First-principles data

Q: What does r²SCAN give for AgSbS₂ (silver antimony disulfide) in P2/c?
A: The mean electron effective mass is 0.45 electron masses.

Q: What does r²SCAN+U+rVV10 give for CsSrTiI₆ in P1?
A: The mean electron effective mass is 7.10 electron masses.

Q: What does r²SCAN give for MgCd₆O₇ in Imm2?
A: The mean electron effective mass is 0.10 electron masses.

Task: estimate the r²SCAN result for AgVO₂F₂ in P2₁/m.
Answer: mean electron effective mass 2.50 electron masses

Q: What does PBEsol give for MgCdZnSe₃ in P3m1?
A: The mean electron effective mass is 0.10 electron masses.

Q: What does r²SCAN+rVV10 give for C14H15ClO2 in P21?
A: The mean electron effective mass is 14.00 electron masses.

Task: estimate the HSE06 result for Cu₂InAlS₂Se₂ in P1 (at 3 gigapascals).
Answer: mean electron effective mass 0.18 electron masses

Task: estimate the r²SCAN+rVV10 result for C₈H₅CoKO₅ in C2/c.
Answer: mean electron effective mass 15.00 electron masses